- wulfenite (lead(II) molybdate): DFT-PBE unit cell volume (24 atoms) 377.3 Å³, volume per atom 15.72 Å³